compound  theory  result
F-43m AlP (100) on Fm-3m LuN (100)  r2SCAN+rVV10  interfacial work of separation 1.63 J/m²; d_min (film–substrate) 1.91 Å; interfacial dipole 1.89 eV
Pb (111) on a δ-MoN-structured MoN (10−11) substrate  r2SCAN+rVV10  interfacial work of separation 1.71 J/m²; adhesion work (no more than twice the surface energy of the metal) 0.93 J/m²; Young's contact angle 0 deg; equilibrium interface separation deq 2.27 Å
Fm-3m Ni (111) on Fm-3m Al (111)  r2SCAN+rVV10  interfacial work of separation 4.01 J/m²; d_min (film–substrate) 2.23 Å; contact potential difference Φ(Ni) − Φ(Al) 0.902 eV
R-3m Sb2Te3 (0001) on C2/c Ta2O5 (100)  r2SCAN+rVV10  interfacial work of separation 0.29 J/m²; d_min (film–substrate) 3.11 Å; interfacial dipole -0.04 eV